According to r2SCAN, AlSe3Y (space group P21/c) has a net moment of 0.00 μB/formula unit. According to r2SCAN, InHf2SbO8 (space group C2/m) has a net moment of 0.00 μB per formula unit. According to PBE, OsFe2Rh11C6 (space group Cm) (remark: another spin order may be lower) has a total magnetic moment per formula unit of 4.64 μB. At the r2SCAN level, Au3Ca2Ga3Ge2 (space group P-4m2) shows a net moment of 0.00 μB per formula unit. At the r2SCAN level, Fe3NiP4 (space group Pm) shows a net magnetic moment of 1.62 μB/formula unit. According to r2SCAN, Ag2HgNpO6 (space group P-1) has a net magnetic moment per formula unit of 0.00 μB. At the r²SCAN+rVV10 level, BaHgGeSe4 (space group Ama2) shows a magnetic moment of 0.00 μB/formula unit. At the r²SCAN+rVV10 level, Na11Bi5O11 (space group Cm) shows a net magnetic moment of 0.00 μB per formula unit.